Simulation summary

Task: estimate the r2SCAN result for the (211) Ta2Hg2O7 pyrochlore surface.
Answer: surface energy 1.12 J/m^2

Task: estimate the r2SCAN result for the (20-3) surface of AsSe2 (C2).
Answer: surface energy 0.35 J/m^2

Q: What does r2SCAN give for the (131) CdAg4Sr surface (Cmmm, no. 65)?
A: The surface energy is 0.78 J/m^2.

Q: What does r2SCAN give for the (001) Fe6Mn2Ta surface (Cmc2_1, no. 36)?
A: The surface energy is 2.33 J/m^2.

Q: What does r2SCAN give for the (111) InNi3N surface (Pm-3m, no. 221) (terminated by half a layer of N over Ni3In)?
A: The surface energy is 1.47 J/m^2.

Q: What does PET-OMat-S (machine-learned potential) give for the (11-20) Al3InAs3Sb surface (P3m1, no. 156) (8.3-Å-thick slab)?
A: The surface energy is 0.47 J/m^2.

Q: What does r2SCAN give for the (100) surface of MgSc2S4 (Fd-3m) (remark: may be polar)?
A: The surface energy is 0.89 J/m^2.

Task: estimate the r2SCAN result for the (11-23) Ga3Rh6Mn6Ge surface (R-3m, no. 166).
Answer: surface energy 1.81 J/m^2